DFT results

intermetallic CrFe4Ni3 in C2; DFT (PBEsol) (remark: doubtful); unit cell volume (16 atoms) 171.2 Å³; volume per atom 10.70 Å³